[r2SCAN+rVV10] Bi(0001) on a TaN-ended Ta2N(10−11) substrate: interfacial cleavage energy = 1.36 J/m², work of adhesion W_ad (at most 2γ_metal) = 0.62 J/m², wetting angle θ = 0 deg, interfacial distance = 1.96 Å
[r2SCAN+rVV10] film of tetragonal CoSn2(101) on cubic C(100) (remark: this method failed a lab check: work of separation): work of separation (WoS) = 2.44 J/m²
[r2SCAN+rVV10] Ag(111) on a BaO-ended BaSnO3(001) substrate (remark: this method failed a lab check: a work of adhesion's change between two substrates): interfacial cleavage energy = 0.57 J/m², work of adhesion W_ad (at most 2γ_metal) = 0.57 J/m², wetting angle θ = 123 deg
[r2SCAN+rVV10] Fm-3m NbN(100) on P6/mmm LaZn5(11-21): work of separation (WoS) = 1.69 J/m², closest atomic contact across the interface = 2.11 Å, work function of the film minus that of the substrate = -0.76 eV
[r2SCAN+rVV10] film of cubic PbTe(100) on trigonal CaSb2O6(10-12): work of separation (WoS) = 0.58 J/m², closest atomic contact across the interface = 2.35 Å, potential step due to the interface dipole = -0.67 eV
[r2SCAN+rVV10] film of monoclinic LaNbO4(22-1) on tetragonal TlInSe2(100): work of separation (WoS) = 0.737 J/m², closest atomic contact across the interface = 2.61 Å, potential step due to the interface dipole = -0.856 eV
[r2SCAN+rVV10] film of orthorhombic ZrO2(100) on cubic SrSe(100): work of separation (WoS) = 0.61 J/m², closest atomic contact across the interface = 2.44 Å, potential step due to the interface dipole = 0.31 eV
[r2SCAN+rVV10] film of rhombohedral PdCoO2(01-15) on hexagonal Hf5Al3N(0001): work of separation (WoS) = 5.07 J/m², closest atomic contact across the interface = 1.98 Å, work function of the film minus that of the substrate = 0.96 eV